Calculated properties

Calculations on Sb on Ge's site in BeCdGe2P4 (space group I-4) (site 2b at 0 0 0.5) with r2SCAN with HSE06 band edges yield a unpaired electrons (charge +1) of 0.00, a unpaired electrons (charge 0) of 1 and a unpaired electrons (charge -1) of 0.00.
Calculations on a (100) slab of ZrNbGa (space group P4/nmm) (d_slab = 5.7 Å) with GAM (remark: doubtful: it includes the strain energy of another functional's geometry) yield a surface energy of 2.47 J/m².
With r2SCAN+rVV10, we obtain for Ag2InBi2 (space group P21/m) a width of hyperbolic range of 0.00 eV and a mean interband ε2 from 800 to 2500 nm of 71.
With r2SCAN, we obtain for neutral Ti on the Pd site (Ti_{Pd}) (next to 8 Pd and 4 Ti) in TiPd6In (space group P4/mmm) (32-atom cell, chemical potentials of the pure elements) a formation energy of 0.05 eV.
Calculations on Rb2Cu3CrF12 (space group C2/m) with r2SCAN+U yield a site moments (Cr) of 1.64 μB.
Calculations on ordered Hf0.2Ti0.8Se2 (space group P-3m1) with r2SCAN yield a density of states within about 0.4 eV of the Fermi level of 0.273 states/eV per atom.
With PBEsol, we obtain for Ba3Ti2O7 (space group Fmm2) (-0.75% uniaxial strain along [010]) a lowest optical phonon at the zone centre (negative if imaginary) of 77.35 cm⁻¹, a mean electronic relative permittivity of 5.463 and a long-wavelength refractive index (mean over directions) of 2.337.
With r2SCAN, we obtain for Bi2ZnO6 (space group P-31m) (at 300 kelvin) a frequency below which heat is carried (50%) of 57 cm-1 and a frequency below which heat is carried (90%) of 290 cm-1.
Calculations on Rb2SrPbF6 (space group Fm-3m) with r2SCAN yield a calculated least direct gap of 5.18 eV and a calculated band gap with spin-orbit coupling of 4.74 eV.
Calculations on Li2BaSiS4 (space group I-42m) with HISS yield a calculated smallest direct gap of 4.128 eV.
With PBEsol+DMFT, we obtain for dinickel orthosilicate (space group Fd-3m) (uniaxial [111] strain of -1.5%) a largest lasting moment of a d shell in the paramagnet of 1.878 μB and a largest instantaneous moment of a d shell of 1.910 μB.
With r2SCAN, we obtain for monoclinic barium disilicate a distance to the next valence band of 0.00 eV.
With r2SCAN, we obtain for Ir9In5B4 (space group P-62m) a field gradient's asymmetry (B) of 0.00.
Calculations on AuSi on amorphous Al2O3 with r2SCAN with HSE06 band edges (remark: a learned potential made the glass; doubtful) yield a hole barrier of 4.00 eV.
With r2SCAN with independent particles and HSE06's gap, at long wavelengths, we obtain for Y2Zr3N6 (space group C2/m) a long-wave birefringence by independent particles of 0.087 and a long-wave refractive index by independent particles of 2.85.
With r2SCAN, we obtain for Ba2Ag6Ga3 (space group P-62m) a field gradient Vzz (Ba) of -3.65 ×10²¹ V/m², a field gradient's asymmetry (Ba) of 0.00, a quadrupole coupling size (Ba) of 20.8 MHz, a highest NQR line (Ba) of 10.4 MHz, a field gradient Vzz (Ga) of -0.99 ×10²¹ V/m² and a field gradient's asymmetry (Ga) of 0.74.
Calculations on a neutral Te vacancy (site 4 of 7) in Cd2Zn5Te7 (space group R3m) (42-atom cell) with revPBE0 (remark: doubtful: the k-mesh, or the interpolation on it, may be too coarse) yield a calculated widest gap near the Fermi level of 2.442 eV and a calculated gap between filled and empty levels of 2.442 eV.
With r2SCAN+U, we obtain for V2O3F (space group Imma) (at 600 kelvin) a median speed (heat carriers along the worst direction) of 2.3 km/s and a median lifetime (heat carriers along the worst direction) of 2.3 ps.
Calculations on C16H10O2S (space group P-1) with r2SCAN+rVV10 yield an elastic constant (C11) of 23.6 GPa, an elastic constant (C12) of 6.7 GPa, an elastic constant (C13) of 13.8 GPa, an elastic constant (C22) of 30.2 GPa, an elastic constant (C23) of 7.8 GPa and an elastic constant (C33) of 17.7 GPa.
Calculations on Ca5PuN4 (space group C2/m) with r2SCAN yield an electron mass (along b) of 2.1 m_e, an electron mass (at 2° from a) of 3.4 m_e and an electron mass (at 2° from the normal to the ab plane) of 18 m_e.
With r2SCAN+rVV10, we obtain for TlHg2TcCl8 (space group P-1) a net magnetic moment of 0.00 μB per atom.
With EAM (force field), we obtain for Ta5Mo2 (space group I4/mmm) a lowest optical phonon at the zone centre (negative if imaginary) of 68.18 cm⁻¹.
With r2SCAN, we obtain for Hf6Co7Ga16 (space group Fm-3m) a mean Bader basin volume (Hf) of 15.0 Å³, a mean Bader basin volume (Co) of 13.7 Å³ and a mean Bader basin volume (Ga) of 14.8 Å³.
With HSE06, intrinsic part, bands filled at 300 K, we obtain for AcAu5 (space group P6/mmm) a spin Hall conductivity in HSE06 of 831 ħ/e S/cm and a spin Hall conductivity in HSE06 with the spin along its own flow of 442 ħ/e S/cm.